Computed values

BaNpO3 (Pm-3m) / r2SCAN shifted to the HSE06 gap / direct optical absorption onset E_onset at 10 μm⁻¹: 3.71 eV / absorption coefficient at 589 nm from direct transitions: 0.00 per μm / ideal solar cell efficiency η (thickness L = 0.5 μm, direct absorption): 0.7 %